Computed values

DFT (r2SCAN) run on Sn₃Ge₂Si in P3m1 finished: conventional cell volume (Z = 2) = 340.5 Å³, volume per atom = 28.38 Å³
DFT (r2SCAN) run on BIn₃N₃P in Amm2 finished: volume of the conventional unit cell = 236.5 Å³, number of formula units Z = 2
r2SCAN+D3(BJ)-ATM run on ScYO₄ in Cm finished: unit-cell volume = 139.8 Å³, number of formula units Z = 2, volume per atom = 11.65 Å³
DFT-PBE run on HfZr2N3 in I4/mmm finished: volume of the unit cell = 143.8 Å³, number of atoms in the cell = 12
DFT (r2SCAN) run on ordered Hf₀.₇₅Ti₀.₂₅RhSi in Cc finished: cell volume = 735.4 Å³, number of atoms in the cell = 48
RPBE run on Pb2ZrSnO6 in P4/mmm finished: cell volume (Z = 1) = 148.7 Å³
DFT-PBEsol run on MnCuCl₄ in Cmmm (remark: doubtful) finished: unit cell volume (Z = 2) = 238.9 Å³
DFT (r2SCAN) run on Na4GeO4 in I-42m finished: conventional cell volume = 248.9 Å³, number of formula units Z = 2
MACE-MPA-0+D3(BJ) (machine-learned potential) run on Kr in Im-3m finished: unit cell volume = 92.95 Å³, number of atoms in the cell = 2
DFT (r2SCAN) run on Pd₂InMg₄Sr in Immm finished: volume of the conventional unit cell (16 atoms) = 365.7 Å³, volume per atom = 22.86 Å³
r2SCAN+D3(BJ) run on Ti3Zn2Al in Cmmm finished: conventional cell volume = 181.6 Å³, number of atoms in the cell = 12
DFT (LDA) run on Zn2SiGeN4 in Pc finished: unit-cell volume = 167.7 Å³, number of formula units Z = 2
DFT-PBEsol run on ScNiAl2 in Cmcm finished: unit cell volume (16 atoms) = 249.6 Å³
DFT (r2SCAN) run on ZnMgSrSb₂O₈ in P3 finished: cell volume = 223.6 Å³, number of atoms in the cell = 13
DFT (r2SCAN) run on RbPdF6 in R-3m finished: unit cell volume (hexagonal axes) = 379.4 Å³, number of formula units Z = 3, volume per atom = 15.81 Å³
DFT-PBE run on TiHf₂Pb₃O₉ in P4/mmm finished: unit-cell volume (Z = 1) = 206.3 Å³, volume per atom = 13.75 Å³
DFT (LDA) run on AlIrO₄ in I4₁md finished: cell volume = 227.8 Å³, number of atoms in the cell = 24, volume per atom = 9.491 Å³
DFT (r2SCAN) run on Sn3Zn3As4 in P-42m finished: unit cell volume (10 atoms) = 255.6 Å³, volume per atom = 25.56 Å³
DFT-PBEsol run on LiCrTe2 in R-3m finished: conventional cell volume (hexagonal axes) = 333.0 Å³, number of formula units Z = 3, volume per atom = 27.75 Å³
DFT (r2SCAN) run on ordered Hf₁.₇₅Ti₀.₂₅CoAu in Cm finished: volume of the unit cell (32 atoms) = 555.9 Å³
DFT (r2SCAN) run on FeCsSe₂ in Ima2 finished: unit-cell volume = 516.5 Å³, number of atoms in the cell = 16
DFT-PBE run on Al₂Mn₂₁B₆ in Fm3̄m finished: volume of the unit cell (116 atoms) = 1183 Å³
DFT-PBEsol run on InPd₂Au₃ in P6̄m2 finished: unit cell volume (Z = 1) = 100.8 Å³
revTPSS run on GaPd₂ in Pnma finished: unit-cell volume (Z = 4) = 171.5 Å³
r2SCAN+D3(BJ) run on VAg₃S₂Se₂ in Cmm2 finished: unit-cell volume (Z = 2) = 429.7 Å³, volume per atom = 26.86 Å³
DFT-PBEsol run on Ga3Al2N2As3 in I-4m2 finished: unit-cell volume (20 atoms) = 343.4 Å³, volume per atom = 17.17 Å³
r2SCAN+rVV10 run on BaPdAs in P-6m2 finished: unit cell volume (3 atoms) = 77.50 Å³
DFT (LDA) run on Ga₄B₂As₅Sb in P3m1 finished: volume of the unit cell (Z = 1) = 240.9 Å³, volume per atom = 20.07 Å³
DFT-PBE run on zinc-blende CdS in F-43m finished: unit-cell volume (8 atoms) = 208.2 Å³, volume per atom = 26.02 Å³
DFT (LDA) run on SnPdS₄ in C2/m finished: cell volume V (12 atoms) = 231.8 Å³, volume per atom = 19.32 Å³
r2SCAN+rVV10 run on MnCd₂O₄ in Pbam finished: unit cell volume = 158.6 Å³, number of atoms in the cell = 14
DFT (r2SCAN) run on LuNaO₂ in I4₁/amd finished: cell volume (16 atoms) = 204.1 Å³, volume per atom = 12.76 Å³